| formula | space group | theory | electron occupation of the 3p subshell per chlorine atom | occupied Cl 3p band center relative to the valence band maximum [eV] |
|---|---|---|---|---|
| C7H16ClN3SSn | P-1 | r2SCAN+rVV10 | 5.6 | -1.88 |